Simulation summary

Task: estimate the r2SCAN result for orthorhombic NaBF4.
Answer: Fröhlich polaron constant α of conduction electrons 4.60, electron polaron binding energy 245 meV, electron polaron effective mass 2.0 m0 and mean LO phonon frequency ωLO 50 meV

Task: estimate the r2SCAN result for LaY2N3 (C2/m).
Answer: principal EFG component Vzz at the La site -2.84 ×10²¹ V/m², EFG asymmetry parameter η at the La site 0.11, La quadrupolar coupling magnitude 14.2 MHz and highest NQR transition frequency for La 3.03 MHz

Task: estimate the HSE06+SOC result for PbBi4Te7 (P-3m1).
Answer: σa/τ (undoped, 300 K) 0.41 ×10¹⁸ per Ω m s, σa/τ (undoped, 600 K) 2.7 ×10¹⁸ per Ω m s and σa/τ (undoped, 900 K) 6.0 ×10¹⁸ per Ω m s

Task: estimate the r2SCAN+rVV10 result for RbInSe2 (C2/c).
Answer: density-of-states mass of conduction electrons 0.24 m0, effective density of states at the conduction band edge at room temperature 3e+18 cm⁻³, splitting between the lowest and second-lowest conduction bands 0.56 eV, effective mass of holes 1.9 m0, valence-band density-of-states effective mass 6.3 m0 and effective valence band density of states (300 K) 4e+20 cm⁻³